First-principles data

- AlSc3N4 (No. 221): LDA energy of mixing from ScN and AlN in the Fm-3m structure 129.1 meV/atom